DFT results

VSbO2 in C2/m
functional: r²SCAN+U
energy above hull: 183 meV/atom
states at Fermi level: 0.28 per eV per atom
unenhanced Sommerfeld coefficient: 2.68 mJ/(mol K²)
density: 6.14 g/cm³
formation energy with spin-orbit coupling: -1.701 eV/atom